Task: estimate the r2SCAN result for Nd6IrO12 [R-3, rhombohedral] (remark: 4f levels left out).
Answer: energy above hull (E_hull) 0.0 meV atom⁻¹, mass per unit volume 7.19 g/cm³, total magnetic moment μ_tot excluding 4f electrons 0.00 μB per formula unit and formation energy with SOC -3.064 eV atom⁻¹

Q: What does HSE12s give for SiGe2 [Pnnm, orthorhombic] (remark: without LO-TO splitting)?
A: The ω_max(Γ) is 340 cm-1.

Q: What does AFQMC on cohesion (against r2SCAN+rVV10) give for zinc indium selenide [I-4, tetragonal]?
A: The AFQMC correction to the cohesive energy is -0.10 eV atom⁻¹.

Task: estimate the r2SCAN+U+rVV10 result for vanadium(IV) sulfate [C2/m, monoclinic].
Answer: F_vib including zero-point energy at 50 K 96 meV atom⁻¹, F_vib including zero-point energy at 100 K 94 meV atom⁻¹, F_vib including zero-point energy at 200 K 86 meV atom⁻¹, F_vib including zero-point energy at 298 K 72 meV atom⁻¹, F_vib including zero-point energy at 600 K -2 meV atom⁻¹ and F_vib including zero-point energy at 1000 K -151 meV atom⁻¹

Task: estimate the r2SCAN result for Zn2SiO5 [Imm2, orthorhombic] (calculated at 300 K).
Answer: lattice thermal conductivity (k_L) 4.0 W/(m K), isotopically pure lattice thermal conductivity 4.0 W/(m K), phonon thermal conductivity κ_ph in grains of size 100 nm 2.5 W/(m K), phonon thermal diffusivity 1.9 mm²/s, C_V 2.15 MJ/(m³ K) and heat-capacity-weighted mean anharmonic linewidth relative to frequency (%) 3.0

Task: estimate the r2SCAN result for Ti2Ni2Pd2InAl [P-4m2].
Answer: interband imaginary permittivity ε″ at 3 eV 17 and interband imaginary permittivity ε″ at 5 eV 9.8

Q: What does HSE06 give for interstitial Cl in amorphous Nb2O5 (remark: this method missed its lab check; a learned potential made the glass)?
A: The σ[ε_vert(0→-1) − E_VBM] over sites is 0.32 eV and the σ[ε_vert(-1→0) − E_VBM] over sites is 0.11 eV.

Q: What does r2SCAN with HSE06's shift give for a-HfO1.687N0.209 (remark: a learned potential made the glass)?
A: The calculated optical band gap (Tauc) is 4.33 eV and the n(633 nm) is 2.176.

Task: estimate the PET-OMAD-S (machine-learned potential) result for a neutral copper-site vacancy (site 3 of 5) in SrMgCu10 [Pmmm, orthorhombic] (vs. pure elements, 24 atoms/cell).
Answer: formation energy 0.97 eV

Task: estimate the HSE06 result for BaLa4Cr4TiO15 [Cmmm, orthorhombic].
Answer: calculated energy band gap 3.29 eV

Q: What does HSE06 give for Ca2AlTiO6 [P2_1/c, monoclinic]?
A: The calculated bandgap E_g for a single spin orientation is 5.37 eV.

Q: What does r2SCAN give for Ni3IrSi2 [Pmc2_1, orthorhombic]?
A: The interband imaginary permittivity ε″ at 3 eV is 14 and the interband imaginary permittivity ε″ at 5 eV is 8.3.

Q: What does r2SCAN give for Cs2KHfOF5 [I4mm]?
A: The cell volume per atom is 19.9 Å^3/atom.

Task: estimate the r2SCAN result for TbAsSe [Pnma, orthorhombic] (calculated at 600 K).
Answer: median free path of the heat carriers 9.0 nm, κ-weighted median phonon speed 2.1 km s⁻¹ and κ-weighted median phonon relaxation time 4.5 ps

Task: estimate the r2SCAN result for Co7Pt6 [R-3m, rhombohedral].
Answer: spin-spiral stabilization energy relative to the most stable collinear configuration 0.0 meV per magnetic atom, deviation from collinearity of the nearest mutually rotated spins in the spin spiral 0.00 degrees and twist rate of the spin spiral 0 ° per nm

Task: estimate the r2SCAN with HSE06 band edges result for a chlorine-for-oxygen substitution in C-type dysprosium oxide (growth conditions giving the lowest defect formation energy) (remark: further charges may be stable).
Answer: ΔE_f(q = +1) with the Fermi energy at the VBM -2.74 eV and ΔE_f(q = -1) with the Fermi energy at the VBM 7.46 eV

Q: What does r2SCAN give for the (150) surface plane of Hf2Cu2Ga3 [Cmcm, orthorhombic]?
A: The E_vac − E_F is 4.40 eV.

Task: estimate the LDA result for Mn3Ni5 [Cmmm, orthorhombic].
Answer: magnetic moment 1.58 μ_B/atom

Q: What does mBEEF give for Cs2NaFeBr6 [Fm-3m, cubic] (remark: not the ground state)?
A: The magnetic moment is 0.50 μ_B/atom.

Q: What does the study of a defect (r2SCAN, against HSE06's band edges) give for a lithium-for-magnesium substitution in antifluorite magnesium germanide?
A: The energy of formation of the defect with the Fermi energy at the gap centre, in the growth limit that favours it is 0.01 eV.

Q: What does rVV10 give for ZrTiSe2Te2 [P3m1, trigonal] (under uniaxial strain of +1% in the [11-20] direction)?
A: The N(E) within ~0.2 eV of E_F is 0.366 states/eV per atom, the strain energy E_s is 0.544 meV atom⁻¹ and the tension-positive uniaxial stress is 0.662 GPa.

Task: estimate the r2SCAN result for BaCaPtO3 [C2/m, monoclinic].
Answer: energy spacing of the two uppermost valence bands 0.03 eV

Q: What does rVV10 give for L12 PtCu3?
A: The cell length a is 3.756 Å.
As measured, PtCu3 (Pm-3m) has a = 3.682 Å (ordered Cu3Au type).

Q: What does PBEsol give for Li2TlAsS4 [I-42m, tetragonal] ((100) biaxial strain, ε = +0.5%) (remark: doubtful)?
A: The hole effective mass (harmonic mean over directions) is 0.697 m₀.

Q: What does r2SCAN give for Y3Ga9Al2 [Immm, orthorhombic]?
A: The N_4d(E_F) of Y in states/(eV·Y atom) is 0.33, the N_4s(E_F) of Ga in states/(eV·Ga atom) is 0.063, the N_4p(E_F) of Ga in states/(eV·Ga atom) is 0.14 and the N_3p(E_F) of Al in states/(eV·Al atom) is 0.12.

Task: estimate the r2SCAN result for CeVO4Cl [C2/m, monoclinic] (calculated at 300 K).
Answer: lattice thermal conductivity (k_L) 2.8 W/(m K), isotopically pure lattice thermal conductivity 2.8 W/(m K), phonon thermal conductivity κ_ph in grains of size 100 nm 2.3 W/(m K), phonon thermal diffusivity 1.4 mm²/s, C_V 1.99 MJ/(m³ K) and heat-capacity-weighted mean anharmonic linewidth relative to frequency (%) 3.4

Task: estimate the r2SCAN + spin-orbit coupling result for electrons in copper aluminum disulfide [P-4m2, tetragonal].
Answer: 900 K Seebeck coefficient when doped to 1e+18 carriers per cubic centimeter -567 uV/K, 900 K Seebeck coefficient when doped to 1e+19 carriers per cubic centimeter -375 uV/K, 900 K Seebeck coefficient when doped to 1e+20 carriers per cubic centimeter -214 uV/K and 900 K Seebeck coefficient when doped to 1e+21 carriers per cubic centimeter -118 uV/K

Q: What does r2SCAN+rVV10 give for amorphous Ge23Te40Se37 (remark: a learned potential made the glass; this method failed its lab check; its conductivities tend to be low)?
A: The harmonic Allen-Feldman heat conductivity at 300 K is 0.122 W/(m K) and the coefficient of thermal diffusivity at 300 K is 0.103 mm²/s.

Task: estimate the PBEsol result for LaAuAl5 [P4/mmm, tetragonal].
Answer: lowest optical phonon frequency at Γ (imaginary shown as negative) 91.12 cm-1, phonon-induced electrical resistivity parallel to the basal plane at 300 K 17.66 μΩ-cm, phonon-limited resistivity along the c axis at 300 K 42.01 μΩ-cm, λ_ep 0.484 and electron MFP at 300 K 7.798 nm

Q: What does r2SCAN+rVV10 give for GaB4As5 [C2, monoclinic]?
A: The mass per unit volume is 5.35 g/cm³, the E_compound − E_competing phases is 97 meV atom⁻¹ and the cohesive energy per atom is 4.44 eV atom⁻¹.

Q: What does Stillinger-Weber (force field) give for HgZn7S6Se2 [P3m1, trigonal]?
A: The bulk modulus is 83 GPa.

Task: estimate the HSE06 result for Cs2PaUO6 [Fm-3m].
Answer: calculated minimum direct energy gap 3.83 eV